Calculated properties

Fr2LuAgF6 (Fm-3m) was studied in r²SCAN, where its energy above hull equals 0.0 meV/atom, its density equals 7.12 g/cm³ and its formation energy with spin-orbit coupling equals -3.170 eV/atom.
Within r²SCAN, Y2MnGaC (P4/mmm) is found to have a field gradient Vzz (Ga) of -1.84 ×10²¹ V/m², a field gradient's asymmetry (Ga) of 0.00, a quadrupole coupling size (Ga) of 7.63 MHz, a highest NQR line (Ga) of 3.81 MHz, a field gradient Vzz (C) of -0.71 ×10²¹ V/m² and a field gradient's asymmetry (C) of 0.00.
RhGe2 (I4/mcm) was studied in r²SCAN, where its plasma frequency equals 5.44 eV, its rms Fermi velocity equals 7.22 ×10⁵ m/s, its resistivity times mean free path equals 12.9 ×10⁻¹⁶ Ω m², its lowest plasma frequency equals 4.92 eV, its highest plasma frequency equals 5.69 eV and its resistivity times mean free path along best axis equals 11.9 ×10⁻¹⁶ Ω m².
Within GGA-PBEsol, Ca2CrNbO6 (P2_1/c) (remark: not the ground state) is found to have a computed band gap of 0.71 eV.
Holes in La6MoO12 (R-3) was studied in HSE06 + SOC (remark: The holes are so heavy that they may hop rather than move in bands, which the calculation assumes), where its Seebeck coefficient at 600 K (doping 1e+18 per cm³) equals 826 μV/K, its Seebeck coefficient at 600 K (doping 1e+19 per cm³) equals 628 μV/K, its Seebeck coefficient at 600 K (doping 1e+20 per cm³) equals 430 μV/K and its Seebeck coefficient at 600 K (doping 1e+21 per cm³) equals 229 μV/K.
chalcopyrite-type LiPN2 was studied in r²SCAN (remark: signs depend on the cell's orientation), where its electrons' part of the Pockels coefficient (r41) equals -0.77 pm/V and its electrons' part of the Pockels coefficient (r63) equals -0.80 pm/V.
Within r2SCAN+U, Mg3MnO4 (Pm-3m) is found to have a net magnetic moment of 0.00 μB per atom.
Within rev-vdW-DF2, LaAgCdSb2 (P3m1) (+3% shear strain between [11-20] and [1-100]) is found to have an energy relative to the unstrained cell of 2.216 meV/atom and a shear stress of 0.835 GPa.
chromium(II) chloride (Pnnm) was studied in r2SCAN+U, where its hole mass (along b) equals 3.4 m_e, its hole mass (along a) equals 5.7 m_e and its hole mass (along c) equals 12 m_e.
ordered In0.5Ga0.5P (P3m1) (3 + 3 superlattice) was studied in MACE-MPA-0+D3(BJ) (machine-learned potential), where its volume equals 23.1 Å³ per atom.
Within r²SCAN, Hf3Rh (P4/mmm) is found to have an elastic constant (C11) of 214 GPa, an elastic constant (C12) of 107 GPa, an elastic constant (C13) of 102 GPa, an elastic constant (C33) of 178 GPa, an elastic constant (C44) of 71.3 GPa and an elastic constant (C66) of 52.1 GPa.
Within r²SCAN, ZnBeS2 (P3m1) is found to have an energy above hull of 56 meV/atom, a cohesive energy of 3.84 eV/atom and a density of 3.38 g/cm³.
Within r2SCAN+rVV10 with HSE06 band edges, a Va(Hg) center in ordered Mg0.2Hg0.8S (I-4m2) (site 4e at 0 0 0.2, in the growth that favours it most) (remark: further charges may be stable) is found to have a formation energy with Fermi level at valence band top (charge +4) of -0.18 eV, a formation energy with Fermi level at valence band top (charge +3) of 0.36 eV, a formation energy with Fermi level at valence band top (charge +2) of 0.39 eV, a formation energy with Fermi level at valence band top (charge +1) of 1.32 eV, a formation energy with Fermi level at valence band top (charge 0) of 1.55 eV and a formation energy with Fermi level at valence band top (charge -2) of 2.71 eV.
Within r²SCAN, YCu2Zn4 (I4/mmm) is found to have a permittivity at 633 nm (ε1) of -4.0 and a permittivity at 633 nm (ε2) of 19.
Within HSE, TlDySe2 (R-3m) (remark: 4f levels left out) is found to have a computed band gap of 1.70 eV.
O vacancy in In3AlO6 (R-3) (site 18f at 0.02 0.2 0.4, in the growth that favours it most) was studied in r2SCAN with HSE06 band edges, where its formation energy with Fermi level at valence band top (charge +2) equals -3.85 eV and its formation energy with Fermi level at valence band top (charge 0) equals 1.52 eV.